Simulation summary

formula; symmetry; theory; result
InScBa2Se5; Cmc21; r2SCAN+rVV10 shifted to the HSE06 gap; "refractive index na at 589 nm 2.83; index of refraction for b-polarized light (589 nm) 2.74; refractive index nc at 589 nm 2.77"
MgCuLaSe3; P21/m; r2SCAN shifted to the HSE06 gap; "refractive index at 589 nm for light polarized at 38° to a 2.85; index of refraction for b-polarized light (589 nm) 3.01; index of refraction at 589 nm for light polarized 25° from the c-axis 3.02"
KBr2F11; I4/mcm; r2SCAN shifted to the HSE06 gap; "refractive index at 589 nm (E ⊥ c) 1.70; refractive index nc at 589 nm 1.65"
Zr2Ni2InBi; I-42d; r2SCAN shifted to the HSE06 gap; "refractive index at 589 nm (E ⊥ c) 4.55; refractive index nc at 589 nm 4.57"
Th2SbON; I-4m2; r2SCAN shifted to the HSE06 gap + SOC; "refractive index at 589 nm (E ⊥ c) 3.19; refractive index nc at 589 nm 3.69"
SnCuLaS3; Pnma; r2SCAN shifted to the HSE06 gap; "refractive index na at 589 nm 3.40; index of refraction for b-polarized light (589 nm) 3.71; refractive index nc at 589 nm 3.39"
Ta2O9S2; P21/c; r2SCAN shifted to the HSE06 gap; "index of refraction for b-polarized light (589 nm) 1.98; refractive index at 589 nm for light polarized at 15° to a 2.00; index of refraction at 589 nm for light polarized 29° from the c-axis 2.03"
Sn2PoS6; P-31m; r2SCAN shifted to the HSE06 gap + SOC; "refractive index at 589 nm (E ⊥ c) 4.35; refractive index nc at 589 nm 3.65"
WCrPmO6; P-31c; r2SCAN+U shifted to the HSE06 gap; "refractive index at 589 nm (E ⊥ c) 2.21; refractive index nc at 589 nm 2.12"
TmPr2Na3Se6; C2/m; r2SCAN+rVV10 shifted to the HSE06 gap; "index of refraction at 589 nm for light polarized perpendicular to the ab-plane 2.43; index of refraction for b-polarized light (589 nm) 2.62; refractive index na at 589 nm 2.62"
Rb4Tb3BiS8; R-3m; r2SCAN+rVV10 shifted to the HSE06 gap; "refractive index at 589 nm (E ⊥ c) 2.44; refractive index nc at 589 nm 2.27"
MgSrBaTe3; Pnma; r2SCAN+rVV10 shifted to the HSE06 gap; "refractive index na at 589 nm 2.63; index of refraction for b-polarized light (589 nm) 2.62; refractive index nc at 589 nm 2.63"
Zn2PAt; I-42d; r2SCAN shifted to the HSE06 gap + SOC; "refractive index at 589 nm (E ⊥ c) 3.10; refractive index nc at 589 nm 2.99"
PbZrP2O8; C2/m; r2SCAN shifted to the HSE06 gap; "index of refraction for b-polarized light (589 nm) 1.78; refractive index at 589 nm for light polarized at 23° to a 1.82; index of refraction at 589 nm for light polarized 25° from the c-axis 1.85"
Ca2NF; R3m; r2SCAN shifted to the HSE06 gap; "refractive index at 589 nm (E ⊥ c) 2.16; refractive index nc at 589 nm 2.07"
Bi2OF4; C2/c; r2SCAN shifted to the HSE06 gap; "index of refraction for b-polarized light (589 nm) 1.98; refractive index at 589 nm for light polarized at 3° to a 1.98; principal refractive index at 589 nm (axis nearly normal to the ab plane) 2.01"